Compound	Symmetry	Method	Reflectivity (450 nm) [%]	Reflectivity (550 nm) [%]	Reflectivity (633 nm) [%]	Reflectivity (650 nm) [%]
Hf₃OZn	Cmcm	DFT (r2SCAN)	47	47	48	49
GeSnY	Cmcm	DFT (r2SCAN)	47	50	55	55
Bi₂Ir	Pnnm	r2SCAN+rVV10	53	50	48	48
GaInPdZn	Cm	DFT (r2SCAN)	63	68	68	68
AuScZr	Pnma	DFT (r2SCAN)	47	47	50	52
BiInO₆Ta	P4₂nm	DFT (r2SCAN)	12	21	21	20
AlPd₂Zr₂	C2/c	DFT (r2SCAN)	42	52	58	59
InNZr₂	Cmcm	DFT (r2SCAN)	51	50	50	51
Ag₈Cu₂In	C2/m	DFT (r2SCAN)	56	84	93	93
P₄Rh₇Sc₃	C2/m	DFT (r2SCAN)	48	52	52	52
BaPd₄Si₁₂	Im3̄	DFT (r2SCAN)	55	57	54	53
Ag₂Al₇La₂Y	R3̄m	DFT (r2SCAN)	62	62	62	61
C₂GaPV₄	P6̄m2	DFT (r2SCAN)	47	53	51	50
AgAuNSr₄	Cmcm	DFT (r2SCAN)	31	35	33	35
FeZn₇	Fm3̄m	DFT (r2SCAN)	67	60	65	66
CoMnNbRu	F4̄3m	DFT (r2SCAN)	62	55	57	58
Sr4GeSi3	Pmm2	DFT (r2SCAN)	39	41	35	34